DFT results

| Crystal | Space group | Functional | Remark | Result |
|---|---|---|---|---|
| Ti5Mn4Al | #123 | r2SCAN | - | unit cell volume 140.9 Å³; number of formula units Z 1 |
| CaRhGe3 | #107 | BEEF-vdW | - | unit cell volume 202.1 Å³; number of formula units Z 2; volume per atom 20.21 Å³ |
| GaBi | #123 | SCAN | doubtful: it relaxed to a cell whose proportions differ from the given one's by over 8% | unit cell volume 50.53 Å³; number of atoms in the cell 2 |
| MnFe2 | #164 | SevenNet-l3i5 (machine-learned potential) | - | unit cell volume (Z = 1) 33.73 Å³; volume per atom 11.24 Å³ |